Formula  Space group  System  Method  Remark  Result
Co4TaTi3  R-3m  -  DFT (r2SCAN)  metallic, and in good metals electrons carry most of the heat  K/μ 2.19; v_l 5.77 km s⁻¹; transverse wave speed c_T 3.08 km s⁻¹; average sound velocity 3.44 km s⁻¹; Debye temperature (Θ_D) 428 K; theoretical minimum κ_L 1.2 W/(m K)
Ga2ZnSiAs4  I-42m  point defect V_Ga, in the growth that favours it most  r2SCAN with HSE06 band edges  further charges may be stable  defect formation energy at the valence band maximum (q = +3) 2.27 eV; defect formation energy at the valence band maximum (q = +2) 2.17 eV; defect formation energy at the valence band maximum (q = +1) 2.35 eV; defect formation energy at the valence band maximum (q = 0) 3.24 eV; defect formation energy at the valence band maximum (q = -1) 3.30 eV; defect formation energy at the valence band maximum (q = -2) 3.74 eV